With PBEsol, we obtain for Al2PSb [P-4m2, No. 115] a softest optical mode frequency at q = 0 (negative if unstable) of 90.38 cm-1, a mean κ_lat (T = 300 K) of 32.52 W/mK, a phonon thermal conductivity κ_ph in the plane normal to c at 300 K of 36.38 W/mK, a lattice thermal conductivity parallel to c (300 K) of 24.79 W/mK and a mean phonon thermal conductivity κ_ph at 300 K, excluding phonon-isotope scattering of 33.32 W/mK.